Formula; Symmetry; Functional; Remark; Result
seligmannite CuPbAsS3; -; r2SCAN; -; "volume of the unit cell 557.5 Å³; number of formula units Z 4"
Au2Pd3NiTa2; #21; PBEsol; -; "unit cell volume 241.3 Å³; number of formula units Z 2"
VN3S2Cl2; P-1; r2SCAN+rVV10; -; unit cell volume (16 atoms) 300.8 Å³
SnSrLi2Se4; #121; LDA; -; "cell volume V 382.5 Å³; number of formula units Z 2"
HgB2SnO6; R-3; PBEsol; -; "cell volume (hexagonal axes) 332.0 Å³; number of atoms in the cell 30"
Ga4Se3S; P3m1; PET-OMat-S+D3(BJ) (machine-learned potential); -; "unit cell volume 190.3 Å³; number of formula units Z 1"
CuRuCaAs2; #129; r2SCAN+rVV10; -; "unit cell volume (10 atoms) 173.9 Å³; volume per atom 17.39 Å³"
Mg2IrZn2; C2/c; r2SCAN; -; "unit cell volume 310.4 Å³; number of atoms in the cell 20"
InTh3N; #221; r2SCAN; -; conventional cell volume (Z = 1) 125.5 Å³
GaSiCN; P3m1; PBEsol; -; "unit-cell volume (Z = 1) 43.06 Å³; volume per atom 10.77 Å³"
Zr2ScAl; #25; SevenNet-l3i5 (machine-learned potential); doubtful: it relaxed to a cell whose proportions differ from the given one's by over 8%; unit cell volume (4 atoms) 87.64 Å³
HfLi2O3; #15; r2SCAN; -; unit cell volume (24 atoms) 238.3 Å³
InLi2Gd2; #127; HSE06; -; cell volume (Z = 2) 244.8 Å³
LiAsTeO6; #149; r2SCAN; -; volume of the unit cell (Z = 1) 100.6 Å³
GeS2; #122; PBE; -; "conventional cell volume 306.6 Å³; number of formula units Z 4"
TaPb2ScO6; #87; MACE-MPA-0 (machine-learned potential); -; "unit cell volume 275.1 Å³; number of formula units Z 2"
clausthalite (PbSe); -; PBEsol; -; unit cell volume (Z = 4) 227.4 Å³
AlMo7; #65; r2SCAN; -; unit cell volume (16 atoms) 247.4 Å³
ZnIr3; #65; HSE12; -; unit cell volume (8 atoms) 111.0 Å³
TiZrBa2O6; #225; r2SCAN; -; "cell volume 549.5 Å³; number of formula units Z 4"
Ga4AuPtRh8Fe2; #139; r2SCAN; doubtful: it relaxed to a cell whose proportions differ from the given one's by over 8%; cell volume V (32 atoms) 448.3 Å³
Zn4OS3; #31; SevenNet-l3i5 (machine-learned potential); -; "volume of the unit cell 287.7 Å³; number of atoms in the cell 16; volume per atom 17.98 Å³"
SnZnN2; #115; PET-OMat-S (machine-learned potential); -; cell volume (4 atoms) 55.65 Å³
AlZnSc2; #225; PET-OMat-S (machine-learned potential); -; "unit-cell volume 307.0 Å³; number of formula units Z 4"
NiPtFe2; #47; PBE; -; "cell volume 50.91 Å³; number of atoms in the cell 4; volume per atom 12.73 Å³"
Cs2RbNbOF5; I4mm; r2SCAN+D3(BJ)-ATM; -; "unit cell volume (20 atoms) 411.8 Å³; volume per atom 20.59 Å³"
Au3NaGeTe4; #215; rMS-RPBEl; -; "cell volume V (Z = 1) 282.5 Å³; volume per atom 31.39 Å³"
Ruddlesden–Popper Sn2Ba3O7; -; rigid-ion Morse (force field); -; conventional cell volume (24 atoms) 369.9 Å³
Hf11Co4Al9; Cmmm; r2SCAN; -; "unit cell volume 835.7 Å³; number of atoms in the cell 48"
ScNiGe; Pnma; r2SCAN; -; "conventional cell volume 184.8 Å³; number of formula units Z 4; volume per atom 15.40 Å³"
Mo3GaTe3; #176; r2SCAN+rVV10; -; "unit cell volume 336.8 Å³; number of formula units Z 2; volume per atom 24.06 Å³"
GaIn3PSb3; #38; r2SCAN; -; "unit cell volume 499.8 Å³; number of formula units Z 2"